Calculated properties

iridarsenite (IrAs2)
functional: HSE06
lattice thermal conductivity κa at 300 K (Boltzmann transport, HSE06 hybrid functional): 35.53 W m⁻¹ K⁻¹
lattice thermal conductivity along the b axis at 300 K from the Boltzmann transport equation with HSE06: 38.86 W m⁻¹ K⁻¹
phonon thermal conductivity along c at 300 K from Boltzmann transport calculations with the HSE06 hybrid functional: 39.74 W m⁻¹ K⁻¹
HSE06 BTE mean free path Λ50 at 50% thermal conductivity accumulation at 300 K: 167.9 nm
HSE06-BTE average κ_lat at 300 K with no isotope scattering: 37.98 W m⁻¹ K⁻¹
proportion of heat-carrying phonon scattering due to 4-phonon interactions at 300 K (Peierls-Boltzmann equation, HSE06 hybrid functional): 2.0 %